Calculated properties

r2SCAN+rVV10 gives Pm-3m SrMg(100) on P21/c Ba2Bi2O5(011) a minimum distance across the interface d_min of 1.90 Å and an interface dipole (ID) of 1.57 eV.